Q: What does r²SCANh give for BiMgO₃ (R3, #146)?
A: The theoretical Eg^dir is 2.24 eV, the crystal density is 7.49 g/cc and the energy above the lowest-energy combination of other phases is 43 meV atom⁻¹.

Task: estimate the HLE17 result for Na3LuCl6 (R3) (remark: doubtful).
Answer: hole conductivity effective mass (directional harmonic mean) 6.709 m_0

Task: estimate the PET-OMAD-S (machine-learned potential) result for ordered In₀.₄Ga₀.₄Al₀.₂P (R3m, #160).
Answer: lowest Γ-point phonon frequency excluding acoustic modes (imaginary reported as negative) 40.10 cm-1, directionally averaged lattice thermal conductivity κL at 300 K 27.04 W/(m·K), lattice thermal conductivity perpendicular to the c axis at 300 K 31.05 W/(m·K) and lattice thermal conductivity (κxx + κyy + κzz)/3 at 300 K with one isotope per element 27.41 W/(m·K)

In experiments on VC0.5 (alloy, orthorhombic, Pbcn), the Debye temperature is 490 K (calorimetric).
Q: What does r²SCAN give for V₂C (Pnma, #62) (remark: metallic, and in good metals electrons carry most of the heat)?
A: The bulk-to-shear modulus ratio is 1.84, the P-wave velocity VP is 8.50 km s⁻¹, the sound velocity vT (shear mode) is 4.77 km s⁻¹, the mean sound speed is 5.31 km s⁻¹, the ΘD is 716 K and the lower limit of lattice thermal conductivity is 2.1 W/(m·K).